DFT results

Q: What does MACE-MPA-0 (machine-learned potential) give for GeLu4O14Si3 in R-3m, no. 166?
A: The formation energy per atom is -3.18 eV/atom.

Q: What does r²SCAN+rVV10 give for C17H9Cl2NO3Zn in P-1, no. 2?
A: The formation energy per atom is -0.25 eV/atom.

Task: estimate the r2SCAN result for Mg4MoRh5 in P4/mmm.
Answer: formation energy per atom -0.39 eV/atom

Task: estimate the PBEsol result for TaHfW2 in Fm-3m.
Answer: formation energy per atom 0.05 eV/atom

Task: estimate the r²SCANh result for GaAlGe2Si4Te2 in R3m.
Answer: formation energy per atom -0.18 eV/atom

Task: estimate the PBEsol result for CuHfPd2 in I4/mmm, no. 139.
Answer: formation energy per atom -0.65 eV/atom

Task: estimate the PBEsol result for Ni5In2Bi in I4/mmm.
Answer: formation energy per atom 0.08 eV/atom

Q: What does r2SCAN give for OsRhSi2Y in I-4m2, no. 119?
A: The formation energy per atom is -1.02 eV/atom.

Task: estimate the r2SCAN result for Ga5NiPdSr in Imm2, no. 44.
Answer: formation energy per atom -0.51 eV/atom

Q: What does r2SCAN give for LaYV2O8 in I-4m2?
A: The formation energy per atom is -3.27 eV/atom.

Q: What does r2SCAN give for LaY2Mg9 in R-3m?
A: The formation energy per atom is -0.10 eV/atom.

Task: estimate the r2SCAN result for Sr3CaRe2N6 in P-3m1.
Answer: formation energy per atom -0.94 eV/atom

Task: estimate the r2SCAN result for HoRu3B2 in P6/mmm.
Answer: formation energy per atom -0.53 eV/atom

Task: estimate the MACE-MPA-0 (machine-learned potential) result for AgAl4Ni3 in P-4m2, no. 115.
Answer: formation energy per atom -0.32 eV/atom

Q: What does HSE06 give for Cd3HgS3Se in Amm2, no. 38?
A: The formation energy per atom is -0.64 eV/atom.

Task: estimate the r2SCAN result for B8OsP8Si15 in C2, no. 5.
Answer: formation energy per atom -0.15 eV/atom

Q: What does PET-OMAD-S (machine-learned potential) give for Au7CuPd in P-31m, no. 162?
A: The formation energy per atom is -0.03 eV/atom.

Task: estimate the MACE-MPA-0 (machine-learned potential) result for Ni7Ru3 in C2/m, no. 12.
Answer: formation energy per atom 0.13 eV/atom

Task: estimate the PBE+D3 result for lithium cesium sulfate in Pnma, no. 62.
Answer: formation energy per atom -1.97 eV/atom

Task: estimate the r2SCAN result for yttrium disulfide in P21/c, no. 14.
Answer: formation energy per atom -1.99 eV/atom

Q: What does PBEsol give for Al2Co2Ti in R3m, no. 160?
A: The formation energy per atom is -0.17 eV/atom.

Q: What does GAM give for In2NaRbSi2 in P4mm, no. 99?
A: The formation energy per atom is 0.25 eV/atom.

Q: What does r²SCAN+rVV10 give for BaSe3Y2 in P-3m1, no. 164?
A: The formation energy per atom is -2.15 eV/atom.

Task: estimate the mBEEF result for Hf3InN in Pmmm, no. 47.
Answer: formation energy per atom -0.85 eV/atom